Ni$_2$Cr$_2$Se$_5$ [C2/m, monoclinic]
functional: r²SCAN+rVV10
remark: the magnetic order is undecided
magnetic moment per formula unit: 3.00 μB